DFT results

hexagonal RbBrF2 in #194 ([0001], [1-100] shear strain component = +1.5%) was studied in PET-OMat-S (machine-learned potential), where its strain energy per atom equals -0.014 meV atom⁻¹ and its σ_shear equals -0.011 GPa.
LiCuInAlTe4 in I-4 (+3% uniaxial strain along [110], other dimensions held) was studied in PBEsol, where its strain energy per atom equals 5.224 meV atom⁻¹ and its stress along the uniaxial loading direction (positive for tension) equals 1.855 GPa.
monoclinic Co3Pt3Cu in #8 ([001], [010] shear strain component = +6.75%) was studied in PET-OMat-S (machine-learned potential), where its strain energy per atom equals 20.26 meV atom⁻¹ and its σ_shear equals 7.172 GPa.
Within r2SCAN+D3(BJ), trigonal ZrAs2O6F2 in #164 (uniaxially strained by -2.4% along [0001]) (remark: doubtful: it relaxed to a cell whose proportions differ from the given one's by over 8%) is found to have a strain energy per atom of 0.698 meV atom⁻¹ and a stress along the uniaxial loading direction (positive for tension) of -0.209 GPa.
monoclinic ordered BaMg0.5Cd0.5ZnSe3 in #12 (+1.6% (010) biaxial strain) was studied in PET-MAD-S 1.6 (machine-learned potential), where its strain energy per atom equals 2.674 meV atom⁻¹ and its avg. in-plane stress (+ = tension) equals 1.039 GPa.
Within PET-MAD-S 1.6 (machine-learned potential), monoclinic SrY2F8 in #12 (uniaxially strained by -1% along [001]) is found to have a strain energy per atom of 0.590 meV atom⁻¹ and a stress along the uniaxial loading direction (positive for tension) of -1.447 GPa.
MgZnSe2 in P-4m2 (+2.25% shear strain between [100] and [001]) was studied in r2SCAN, where its strain energy per atom equals 1.175 meV atom⁻¹ and its σ_shear equals 0.685 GPa.
Within r2SCAN+D3(BJ), tetragonal ordered SnTaTe0.25Se0.75 in #107 (-2% (001) biaxial strain) (remark: doubtful) is found to have a strain energy per atom of 9.794 meV atom⁻¹.
rhombohedral ordered AlP0.25As0.5Sb0.25 in #160 (uniaxially strained by +3% along [0001], zero transverse strain) was studied in GFN1-xTB (tight binding), where its strain energy per atom equals 7.420 meV atom⁻¹ and its stress along the uniaxial loading direction (positive for tension) equals 3.485 GPa.
orthorhombic ordered GaP0.8Sb0.2 in #44 (+1% (100) biaxial strain) was studied in PBEsol+D3, where its strain energy per atom equals 2.246 meV atom⁻¹ and its avg. in-plane stress (+ = tension) equals 1.665 GPa.
Within MACE-MPA-0+D3(BJ) (machine-learned potential), wurtzite CdSe in P63mc (+2% uniaxial strain along [1-100], other dimensions held) is found to have a strain energy per atom of 2.138 meV atom⁻¹ and a stress along the uniaxial loading direction (positive for tension) of 1.173 GPa.
orthorhombic ordered In0.6Ga0.4P0.6As0.4 in #44 (+2% (001) biaxial strain) was studied in PBEsol, where its strain energy per atom equals 5.572 meV atom⁻¹ and its avg. in-plane stress (+ = tension) equals 1.801 GPa.
Within rev-vdW-DF2, BaCa2P2 in P-3m1 (+1.5% uniaxial strain along [11-20]) is found to have a strain energy per atom of 1.170 meV atom⁻¹ and a stress along the uniaxial loading direction (positive for tension) of 0.810 GPa.
Within PBEsol, tetragonal ordered CdS0.5Se0.5 in #115 (+3% (110) biaxial strain) is found to have a strain energy per atom of 6.276 meV atom⁻¹ and an avg. in-plane stress (+ = tension) of 1.254 GPa.
CsKNaSb in P-3m1 (-3% uniaxial strain along [11-20]) was studied in PBEsol, where its strain energy per atom equals 2.881 meV atom⁻¹ and its stress along the uniaxial loading direction (positive for tension) equals -0.777 GPa.
Within PBEsol, orthorhombic Sc2Se2Te in #71 (+0.5% (100) biaxial strain) is found to have a strain energy per atom of 0.307 meV atom⁻¹ and an avg. in-plane stress (+ = tension) of 0.547 GPa.
L10 AuCu in P4/mmm (-2.4% uniaxial strain along [001]) was studied in HSE12 (remark: doubtful: the k-mesh, or the interpolation on it, may be too coarse), where its strain energy per atom equals 2.830 meV atom⁻¹ and its stress along the uniaxial loading direction (positive for tension) equals -1.651 GPa.
Within PBEsol, monoclinic PbGe2Te3 in #8 (+1% (001) biaxial strain) is found to have a strain energy per atom of 1.050 meV atom⁻¹ and an avg. in-plane stress (+ = tension) of 0.578 GPa.
Within GFN1-xTB (tight binding), hexagonal ordered W0.25Mo0.75Se2 in #187 (uniaxially strained by -0.75% along [11-20]) (remark: doubtful: it relaxed to a cell whose proportions differ from the given one's by over 8%) is found to have a strain energy per atom of 0.475 meV atom⁻¹ and a stress along the uniaxial loading direction (positive for tension) of -1.029 GPa.
trigonal InAl2N3 in #156 (+1.5% (10-10) biaxial strain) was studied in PET-OMat-S (machine-learned potential), where its strain energy per atom equals 5.542 meV atom⁻¹ and its avg. in-plane stress (+ = tension) equals 4.758 GPa.
orthorhombic Mg2ZnAs2 in #72 (uniaxially strained by +3% along [001]) was studied in TM, where its strain energy per atom equals 2.880 meV atom⁻¹ and its stress along the uniaxial loading direction (positive for tension) equals 1.642 GPa.
Within PBEsol, Cu2SiS3 in Imm2 (-2.25% biaxial strain in the (010) plane) is found to have a strain energy per atom of 9.223 meV atom⁻¹ and an avg. in-plane stress (+ = tension) of -3.913 GPa.
tetragonal SrCuTeF in #129 (uniaxially strained by -2.4% along [100]) was studied in PBEsol, where its strain energy per atom equals 3.212 meV atom⁻¹ and its stress along the uniaxial loading direction (positive for tension) equals -2.151 GPa.
ScO2 in C2/m (+2.4% biaxial strain in the (001) plane) was studied in HSE06 (remark: doubtful: two programs disagree under PBEsol), where its strain energy per atom equals 11.19 meV atom⁻¹.
Within r2SCAN, tetragonal ordered Ca3Sn0.5Si0.5O in #123 (-2.4% (110) biaxial strain) is found to have a strain energy per atom of 12.68 meV atom⁻¹ and an avg. in-plane stress (+ = tension) of -3.938 GPa.
monoclinic Pb3SnTe4 in #12 (+1% (001) biaxial strain) was studied in r2SCAN, where its strain energy per atom equals 1.771 meV atom⁻¹ and its avg. in-plane stress (+ = tension) equals 0.837 GPa.
orthorhombic SRO ([010], [100] shear strain component = +2.25%) was studied in MACE-MPA-0 (machine-learned potential), where its strain energy per atom equals 1.200 meV atom⁻¹ and its σ_shear equals 1.356 GPa.
zinc-blende CdTe in F-43m (+3% shear strain between [001] and [110]) was studied in MS0, where its strain energy per atom equals 2.031 meV atom⁻¹ and its σ_shear equals 0.632 GPa.
Within PBEsol, rhombohedral CaReF6 in #148 (uniaxially strained by -2.4% along [0001]) (remark: doubtful: the cell may not be fully relaxed) is found to have a strain energy per atom of 0.251 meV atom⁻¹ and a stress along the uniaxial loading direction (positive for tension) of -0.413 GPa.
Within PBEsol, tetragonal Rb2SeCl4IBr in #107 ([100], [001] shear strain component = +1.5%) is found to have a strain energy per atom of 0.170 meV atom⁻¹ and a σ_shear of 0.122 GPa.
tetragonal calcium tungstate in #88 ([110], [001] shear strain component = +2.25%) was studied in PET-OMat-S+D3(BJ) (machine-learned potential), where its strain energy per atom equals 0.488 meV atom⁻¹ and its σ_shear equals 0.528 GPa.
RuNiCuAl2 in I4mm (+2.4% uniaxial strain along [110]) was studied in SevenNet-l3i5 (machine-learned potential), where its strain energy per atom equals 4.465 meV atom⁻¹ and its stress along the uniaxial loading direction (positive for tension) equals 4.680 GPa.